{"compound": "Tl2Cd2TeO6", "space_group": "C2/m, no. 12", "method": "DFT-r2SCAN", "effective electron mass along c* [m₀]": 0.22, "me*[010] [m₀]": 0.30, "me* along a [m₀]": 0.32}
{"compound": "NbCl4F", "space_group": "P-1, no. 2", "method": "r2SCAN+rVV10", "electron mass 10° off the [1−1−1] direction [m₀]": 3.9, "electron mass 16° off the [01−1] direction [m₀]": 21, "me* (16° from [100]) [m₀]": 26}
{"compound": "cesium gold plutonium sulfide CsAuPuS3", "space_group": "Cmcm, no. 63", "method": "r2SCAN+rVV10", "me* along a [m₀]": 2.7, "electron effective mass me* along the c direction [m₀]": 11}
{"compound": "RbTl2HCl4", "space_group": "Fmm2, no. 42", "method": "r2SCAN+rVV10", "me* along a [m₀]": 0.29, "electron effective mass me* along the c direction [m₀]": 0.40, "me*[010] [m₀]": 4.2}
{"compound": "cesium sodium neptunium selenide Cs2Na2NpSe4", "space_group": "C2/m, no. 12", "method": "r2SCAN+rVV10", "me*[010] [m₀]": 4.1, "electron mass 30° off the [101] direction [m₀]": 48}
{"compound": "CdMn2Br6", "space_group": "C2/m", "method": "r2SCAN+U+rVV10", "effective electron mass at 8° to the ab-plane normal [m₀]": 0.37, "me*[010] [m₀]": 0.39, "me* (8° from [100]) [m₀]": 0.55}
{"compound": "cerium thorium sulfide CeTh3S8", "space_group": "I4/mmm, no. 139", "method": "DFT-r2SCAN", "me* in the ab plane [m₀]": 10}
{"compound": "barium manganese titanium oxide BaMn2Ti2O7", "space_group": "Imm2, no. 44", "method": "r2SCAN+U", "me* along a [m₀]": 1.1, "me*[010] [m₀]": 5.1, "electron effective mass me* along the c direction [m₀]": 15}
{"compound": "C14H15NO3", "space_group": "P2_1, no. 4", "method": "r2SCAN+rVV10", "me*[010] [m₀]": 7.9, "effective electron mass at 5° to the ab-plane normal [m₀]": 9.7, "me* (5° from [100]) [m₀]": 20}
{"compound": "UTe2Br2", "space_group": "C2/m, no. 12", "method": "r2SCAN+rVV10", "effective mass of electrons in the [10−1] direction [m₀]": 0.33, "effective mass of electrons in the [101] direction [m₀]": 2.0, "me*[010] [m₀]": 19}
{"compound": "Ca2AcSbO6", "space_group": "Pc, no. 7", "method": "DFT-r2SCAN", "me*[010] [m₀]": 0.45, "me* (8° from [100]) [m₀]": 0.47, "effective electron mass at 8° to the ab-plane normal [m₀]": 0.48}
{"compound": "C4H20B6N2O14", "space_group": "P-1, no. 2", "method": "r2SCAN+rVV10", "electron mass 4° off the [110] direction [m₀]": 0.53, "electron mass 11° off the [1−10] direction [m₀]": 0.69, "electron m* at 10° relative to the c axis [m₀]": 1.2}
{"compound": "barium calcium tungsten oxide Ba2CaWO6", "space_group": "C2/m, no. 12", "method": "DFT-r2SCAN", "me*[010] [m₀]": 0.81, "electron m* at 4° relative to the c axis [m₀]": 0.83, "electron effective mass at 4° from the normal to the bc plane [m₀]": 1.1}
{"compound": "calcium niobium oxide CaNb10O18", "space_group": "Pc, no. 7", "method": "DFT-r2SCAN", "effective electron mass at 16° to the ab-plane normal [m₀]": 0.82, "me* (16° from [100]) [m₀]": 1.6, "me*[010] [m₀]": 1.6}
{"compound": "thallium calcium niobium oxide Tl2CaNb2O7", "space_group": "C2/m, no. 12", "method": "r2SCAN+rVV10", "me* along a [m₀]": 0.38, "me*[010] [m₀]": 0.43}
{"compound": "C28H40O2", "space_group": "P-1, no. 2", "method": "r2SCAN+rVV10", "me* (2° from [100]) [m₀]": 5.1, "effective electron mass at 2° to the b* axis [m₀]": 25}